Simulation summary

NaMgSb (F-43m)
functional: r²SCAN with spin-orbit coupling
spin splitting at the conduction edge in r2SCAN: 0.000 meV
spin splitting at the valence edge in r2SCAN: 0.000 meV
split-off energy of the valence edge in r2SCAN: 0.603 eV
valley splitting of the valence edge in r2SCAN: 0.000 meV

Li₂Hg₂GeTe₅ (P1)
functional: r²SCAN with spin-orbit coupling
spin splitting at the conduction edge in r2SCAN: 3 meV
Rashba coefficient of the conduction edge in r2SCAN: 0.30 eV Å
share of the conduction edge's spins on one axis in r2SCAN: 79 %
overall share of the conduction edge's spins on one axis in r2SCAN: 79 %
valley splitting of the valence edge in r2SCAN: 0.000 meV

half-Heusler LiMgSb (F-43m)
functional: r²SCAN with spin-orbit coupling
spin splitting at the conduction edge in r2SCAN: 0.000 meV
spin splitting at the valence edge in r2SCAN: 0.000 meV
split-off energy of the valence edge in r2SCAN: 0.638 eV
linear coefficient of the conduction edge's spin splitting in r2SCAN: 0.00 eV Å
valley splitting of the valence edge in r2SCAN: 0.000 meV